orthorhombic RbSb₃Se₅ [Pnma]
functional: r2SCAN+rVV10
nearest neighbours (Sb–Se): 2.68 Å
nearest neighbours (Rb–Se): 3.45 Å

hexagonal Al₃Ti₆C₂N [P6₃22]
functional: DFT (r2SCAN)
density: 4.131 g/cm³
mean distance to the nearest neighbour: 2.280 Å
lattice constant a: 5.265 Å
lattice constant c: 13.61 Å
mean distance from N to its 6 nearest neighbours: 2.086 Å
mean distance from C to its 6 nearest neighbours: 2.102 Å